CaAuAl (P21/m)
functional: r2SCAN
plasma frequency: 3.36 eV
rms Fermi velocity: 4.33 ×10⁵ m/s
resistivity times mean free path: 20.7 ×10⁻¹⁶ Ω m²
lowest plasma frequency: 2.24 eV
highest plasma frequency: 4.35 eV
resistivity times mean free path along best axis: 12.2 ×10⁻¹⁶ Ω m²

HfCo2Pd (P4/mmm)
functional: r2SCAN
plasma frequency: 3.90 eV
rms Fermi velocity: 3.93 ×10⁵ m/s
resistivity times mean free path: 15.4 ×10⁻¹⁶ Ω m²
lowest plasma frequency: 3.88 eV
highest plasma frequency: 3.94 eV
resistivity times mean free path along best axis: 14.1 ×10⁻¹⁶ Ω m²

SrFeRhGe2 (I-4m2)
functional: r2SCAN
plasma frequency: 2.09 eV
rms Fermi velocity: 2.88 ×10⁵ m/s
resistivity times mean free path: 34.3 ×10⁻¹⁶ Ω m²
lowest plasma frequency: 1.77 eV
highest plasma frequency: 2.24 eV
resistivity times mean free path along best axis: 28.8 ×10⁻¹⁶ Ω m²

MgRhGe2 (Cmcm)
functional: r2SCAN
plasma frequency: 4.29 eV
rms Fermi velocity: 5.87 ×10⁵ m/s
resistivity times mean free path: 17.3 ×10⁻¹⁶ Ω m²
lowest plasma frequency: 3.73 eV
highest plasma frequency: 4.69 eV
resistivity times mean free path along best axis: 14.3 ×10⁻¹⁶ Ω m²

YSc5Sb6 (C2/m)
functional: r2SCAN+rVV10
plasma frequency: 2.60 eV
rms Fermi velocity: 6.94 ×10⁵ m/s
resistivity times mean free path: 51.4 ×10⁻¹⁶ Ω m²
lowest plasma frequency: 2.55 eV
highest plasma frequency: 2.64 eV
resistivity times mean free path along best axis: 49.9 ×10⁻¹⁶ Ω m²

La2Mg3Ni2Zn (Cm)
functional: r2SCAN
plasma frequency: 3.19 eV
rms Fermi velocity: 3.84 ×10⁵ m/s
resistivity times mean free path: 20.0 ×10⁻¹⁶ Ω m²
lowest plasma frequency: 2.31 eV
highest plasma frequency: 4.10 eV
resistivity times mean free path along best axis: 12.8 ×10⁻¹⁶ Ω m²

Y3Si4 (Cmcm)
functional: r2SCAN
plasma frequency: 3.15 eV
rms Fermi velocity: 5.24 ×10⁵ m/s
resistivity times mean free path: 27.0 ×10⁻¹⁶ Ω m²
lowest plasma frequency: 2.71 eV
highest plasma frequency: 3.53 eV
resistivity times mean free path along best axis: 23.2 ×10⁻¹⁶ Ω m²

Cs2HgF (C2/m)
functional: r2SCAN+rVV10
plasma frequency: 2.32 eV
rms Fermi velocity: 3.80 ×10⁵ m/s
resistivity times mean free path: 39.8 ×10⁻¹⁶ Ω m²
lowest plasma frequency: 0.44 eV
highest plasma frequency: 3.31 eV
resistivity times mean free path along best axis: 20.6 ×10⁻¹⁶ Ω m²

Heusler Co2MnSb
functional: r2SCAN
plasma frequency: 5.22 eV
rms Fermi velocity: 8.43 ×10⁵ m/s
resistivity times mean free path: 15.3 ×10⁻¹⁶ Ω m²
spin polarisation of current: 100 %

ZrNi9Zn2 (P4/mmm)
functional: r2SCAN
plasma frequency: 3.38 eV
rms Fermi velocity: 2.90 ×10⁵ m/s
resistivity times mean free path: 15.2 ×10⁻¹⁶ Ω m²
lowest plasma frequency: 2.37 eV
highest plasma frequency: 3.78 eV
resistivity times mean free path along best axis: 11.9 ×10⁻¹⁶ Ω m²

La3Ni4Ga2 (C2/m)
functional: r2SCAN
plasma frequency: 2.85 eV
rms Fermi velocity: 2.73 ×10⁵ m/s
resistivity times mean free path: 18.5 ×10⁻¹⁶ Ω m²
lowest plasma frequency: 2.26 eV
highest plasma frequency: 3.45 eV
resistivity times mean free path along best axis: 14.4 ×10⁻¹⁶ Ω m²

Sc7Zr (Pmm2)
functional: r2SCAN
plasma frequency: 2.22 eV
rms Fermi velocity: 2.35 ×10⁵ m/s
resistivity times mean free path: 25.7 ×10⁻¹⁶ Ω m²
lowest plasma frequency: 1.97 eV
highest plasma frequency: 2.38 eV
resistivity times mean free path along best axis: 22.2 ×10⁻¹⁶ Ω m²

CaY2Al (Immm)
functional: r2SCAN
plasma frequency: 2.64 eV
rms Fermi velocity: 3.89 ×10⁵ m/s
resistivity times mean free path: 31.6 ×10⁻¹⁶ Ω m²
lowest plasma frequency: 1.65 eV
highest plasma frequency: 3.54 eV
resistivity times mean free path along best axis: 21.5 ×10⁻¹⁶ Ω m²

ScPd6As (P4/mmm)
functional: r2SCAN
plasma frequency: 3.35 eV
rms Fermi velocity: 4.73 ×10⁵ m/s
resistivity times mean free path: 23.8 ×10⁻¹⁶ Ω m²
lowest plasma frequency: 3.26 eV
highest plasma frequency: 3.51 eV
resistivity times mean free path along best axis: 22.6 ×10⁻¹⁶ Ω m²

VMoRu2 (P4/mmm)
functional: r2SCAN
plasma frequency: 5.02 eV
rms Fermi velocity: 5.05 ×10⁵ m/s
resistivity times mean free path: 11.3 ×10⁻¹⁶ Ω m²
lowest plasma frequency: 3.57 eV
highest plasma frequency: 5.61 eV
resistivity times mean free path along best axis: 9.24 ×10⁻¹⁶ Ω m²

BaAg2Al (P63/mmc)
functional: r2SCAN
plasma frequency: 4.98 eV
rms Fermi velocity: 7.09 ×10⁵ m/s
resistivity times mean free path: 16.2 ×10⁻¹⁶ Ω m²
lowest plasma frequency: 1.96 eV
highest plasma frequency: 5.93 eV
resistivity times mean free path along best axis: 11.8 ×10⁻¹⁶ Ω m²

YSc2AlO (P4/mmm)
functional: r2SCAN
plasma frequency: 3.81 eV
rms Fermi velocity: 3.69 ×10⁵ m/s
resistivity times mean free path: 12.8 ×10⁻¹⁶ Ω m²
lowest plasma frequency: 3.77 eV
highest plasma frequency: 3.89 eV
resistivity times mean free path along best axis: 12.6 ×10⁻¹⁶ Ω m²

LaMgB12 (P4/mmm)
functional: r2SCAN
plasma frequency: 3.56 eV
rms Fermi velocity: 7.72 ×10⁵ m/s
resistivity times mean free path: 30.6 ×10⁻¹⁶ Ω m²
lowest plasma frequency: 3.20 eV
highest plasma frequency: 3.72 eV
resistivity times mean free path along best axis: 27.6 ×10⁻¹⁶ Ω m²

Ti2PdCu (P4/mmm)
functional: r2SCAN
plasma frequency: 5.14 eV
rms Fermi velocity: 4.42 ×10⁵ m/s
resistivity times mean free path: 8.62 ×10⁻¹⁶ Ω m²
lowest plasma frequency: 5.06 eV
highest plasma frequency: 5.30 eV
resistivity times mean free path along best axis: 8.50 ×10⁻¹⁶ Ω m²

MgVNi14 (P4/mmm)
functional: r2SCAN
plasma frequency: 3.35 eV
rms Fermi velocity: 2.25 ×10⁵ m/s
resistivity times mean free path: 13.5 ×10⁻¹⁶ Ω m²
lowest plasma frequency: 2.71 eV
highest plasma frequency: 3.62 eV
resistivity times mean free path along best axis: 12.6 ×10⁻¹⁶ Ω m²

Ir2AuBe3 (P4/mmm)
functional: r2SCAN
plasma frequency: 6.68 eV
rms Fermi velocity: 10.8 ×10⁵ m/s
resistivity times mean free path: 12.2 ×10⁻¹⁶ Ω m²
lowest plasma frequency: 5.39 eV
highest plasma frequency: 7.24 eV
resistivity times mean free path along best axis: 10.1 ×10⁻¹⁶ Ω m²

Mg17IrAl11 (Cm)
functional: r2SCAN
plasma frequency: 3.37 eV
rms Fermi velocity: 4.98 ×10⁵ m/s
resistivity times mean free path: 23.3 ×10⁻¹⁶ Ω m²
lowest plasma frequency: 3.24 eV
highest plasma frequency: 3.53 eV
resistivity times mean free path along best axis: 21.2 ×10⁻¹⁶ Ω m²

LaYPd4Al2 (P-6m2)
functional: r2SCAN
plasma frequency: 4.67 eV
rms Fermi velocity: 5.93 ×10⁵ m/s
resistivity times mean free path: 14.2 ×10⁻¹⁶ Ω m²
lowest plasma frequency: 3.28 eV
highest plasma frequency: 5.23 eV
resistivity times mean free path along best axis: 11.7 ×10⁻¹⁶ Ω m²

Ba5AgZn2 (I4/mcm)
functional: r2SCAN
plasma frequency: 1.64 eV
rms Fermi velocity: 2.10 ×10⁵ m/s
resistivity times mean free path: 41.9 ×10⁻¹⁶ Ω m²
lowest plasma frequency: 1.51 eV
highest plasma frequency: 1.70 eV
resistivity times mean free path along best axis: 39.6 ×10⁻¹⁶ Ω m²

Ba2Pd4BiAs3 (P-4m2)
functional: r2SCAN
plasma frequency: 3.51 eV
rms Fermi velocity: 4.38 ×10⁵ m/s
resistivity times mean free path: 19.7 ×10⁻¹⁶ Ω m²
lowest plasma frequency: 1.70 eV
highest plasma frequency: 4.13 eV
resistivity times mean free path along best axis: 14.5 ×10⁻¹⁶ Ω m²

Hf3Ag2 (I4/mmm)
functional: r2SCAN
plasma frequency: 3.94 eV
rms Fermi velocity: 3.61 ×10⁵ m/s
resistivity times mean free path: 12.2 ×10⁻¹⁶ Ω m²
lowest plasma frequency: 2.97 eV
highest plasma frequency: 4.34 eV
resistivity times mean free path along best axis: 10.0 ×10⁻¹⁶ Ω m²

In2GaSe4 (I-42m)
functional: r2SCAN+rVV10
plasma frequency: 3.11 eV
rms Fermi velocity: 5.82 ×10⁵ m/s
resistivity times mean free path: 31.3 ×10⁻¹⁶ Ω m²
lowest plasma frequency: 2.07 eV
highest plasma frequency: 3.51 eV
resistivity times mean free path along best axis: 26.0 ×10⁻¹⁶ Ω m²

La3AuZn2 (P4/mmm)
functional: r2SCAN
plasma frequency: 4.06 eV
rms Fermi velocity: 4.79 ×10⁵ m/s
resistivity times mean free path: 16.6 ×10⁻¹⁶ Ω m²
lowest plasma frequency: 3.48 eV
highest plasma frequency: 4.32 eV
resistivity times mean free path along best axis: 14.8 ×10⁻¹⁶ Ω m²

Y2Ni4AsP3 (P-4m2)
functional: r2SCAN
plasma frequency: 3.89 eV
rms Fermi velocity: 5.12 ×10⁵ m/s
resistivity times mean free path: 17.6 ×10⁻¹⁶ Ω m²
lowest plasma frequency: 3.00 eV
highest plasma frequency: 4.27 eV
resistivity times mean free path along best axis: 14.4 ×10⁻¹⁶ Ω m²

RuZn4 (I4/m)
functional: r2SCAN
plasma frequency: 3.47 eV
rms Fermi velocity: 4.92 ×10⁵ m/s
resistivity times mean free path: 22.6 ×10⁻¹⁶ Ω m²
lowest plasma frequency: 3.41 eV
highest plasma frequency: 3.58 eV
resistivity times mean free path along best axis: 22.0 ×10⁻¹⁶ Ω m²

KFeUS3 (Cmcm)
functional: r2SCAN
plasma frequency: 1.57 eV
rms Fermi velocity: 2.68 ×10⁵ m/s
resistivity times mean free path: 55.1 ×10⁻¹⁶ Ω m²
lowest plasma frequency: 0.17 eV
highest plasma frequency: 1.95 eV
resistivity times mean free path along best axis: 34.8 ×10⁻¹⁶ Ω m²

RbNa2Si17 (Fd-3m)
functional: r2SCAN
plasma frequency: 2.43 eV
rms Fermi velocity: 3.97 ×10⁵ m/s
resistivity times mean free path: 35.8 ×10⁻¹⁶ Ω m²